Computed values

[r2SCAN] Rb₂CaCdF₆ (Fm3̄m): conventional cell volume = 696.2 Å³, number of formula units Z = 4
[r2SCAN] LaZnSn (P63mc): conventional cell volume (6 atoms) = 158.5 Å³
[LDA] bcc Ta: conventional cell volume = 34.26 Å³, number of atoms in the cell = 2
[r2SCAN+D3(BJ)] HfSSe (Cm): conventional cell volume = 428.3 Å³, number of formula units Z = 6
[vdW-DF-cx] KMgZnBO₃Br₂ (R3): conventional cell volume (hexagonal axes) = 620.7 Å³, number of atoms in the cell = 27
[PET-OMAD-S (machine-learned potential)] Si₃Ge₂Sn (P3m1): conventional cell volume (6 atoms) = 138.2 Å³, volume per atom = 23.03 Å³
[PBEsol] Pb₂BiAsO₆ (P4/mmm): conventional cell volume (10 atoms) = 142.5 Å³
[PBEsol] Mg₂Ta₂O₇ (C2/m): conventional cell volume (22 atoms) = 298.0 Å³
[r2SCAN+U] ZnNiScO₄ (C2/c): conventional cell volume = 304.1 Å³, number of formula units Z = 4
[r2SCAN+rVV10] MgBi₂ (C2/m): conventional cell volume = 352.6 Å³, number of formula units Z = 4
[r2SCAN+rVV10] MgCr₂ZrTe₅ (C2/m): conventional cell volume = 934.6 Å³, number of atoms in the cell = 36, volume per atom = 25.96 Å³
[BEEF-vdW] In₂Te₃ (P3m1): conventional cell volume (5 atoms) = 199.1 Å³
[r2SCAN] SrAgF₄ (I4₁/a): conventional cell volume (Z = 4) = 357.8 Å³
[PET-OMAD-S (machine-learned potential)] MgZr₂ScRu₂ (P4mm): conventional cell volume (6 atoms) = 110.7 Å³, volume per atom = 18.45 Å³
[PET-OMat-S (machine-learned potential)] HfTaNbC₃ (P3̄m1): conventional cell volume = 140.2 Å³, number of atoms in the cell = 12
[LDA] BaMg₃Te₄ (Pm3̄m): conventional cell volume = 243.9 Å³, number of formula units Z = 1, volume per atom = 30.48 Å³
[SevenNet-0 (machine-learned potential)] Pb₂Cd₆S₇Se (P3m1): conventional cell volume = 459.6 Å³, number of formula units Z = 1, volume per atom = 28.73 Å³
[PBEsol] Ca₄HgO₅ (I4/m): conventional cell volume = 272.6 Å³, number of atoms in the cell = 20
[PBE] CdHgZn2S4 (P3m1): conventional cell volume = 186.0 Å³, number of formula units Z = 1, volume per atom = 23.25 Å³
[HSE06+D3] Sb₃AsTe₆ (P2₁/m): conventional cell volume = 614.8 Å³, number of atoms in the cell = 20
[optB88-vdW] RhCu₂Ag₂ (C2/m): conventional cell volume = 148.1 Å³, number of formula units Z = 2, volume per atom = 14.81 Å³
[r2SCAN] LaRu₄Ir₄Ga₈ (I4/mmm): conventional cell volume (34 atoms) = 518.2 Å³
[PET-OMat-S (machine-learned potential)] Yb₃Co (Pnma) (remark: doubtful: it relaxed to a cell whose proportions differ from the given one's by over 8%): conventional cell volume = 381.3 Å³, number of formula units Z = 4
[r2SCAN+D4] ArCuF (P4/nmm): conventional cell volume = 130.4 Å³, number of formula units Z = 2
[r2SCAN+rVV10] RuTeSe (P213): conventional cell volume = 237.6 Å³, number of atoms in the cell = 12
[PBEsol] BaAuCdGe₂ (I4̄m2): conventional cell volume (Z = 2) = 228.4 Å³, volume per atom = 22.84 Å³
[vdW-DF3-opt2] Zr₂Te₃Se (Cm): conventional cell volume = 302.1 Å³, number of formula units Z = 2, volume per atom = 25.17 Å³
[PBEsol] TiMnFePt (F4̄3m): conventional cell volume = 214.5 Å³, number of atoms in the cell = 16
[PBEsol] Ga₄AlAs₅ (Imm2): conventional cell volume = 454.0 Å³, number of formula units Z = 2, volume per atom = 22.70 Å³
[MACE-MPA-0 (machine-learned potential)] HfFeH2 (Cmmm): conventional cell volume (16 atoms) = 139.9 Å³
[HISS] TaSb4 (C2/c): conventional cell volume (Z = 4) = 548.9 Å³, volume per atom = 27.45 Å³
[HSE06] VC (P6̄m2): conventional cell volume (Z = 1) = 18.14 Å³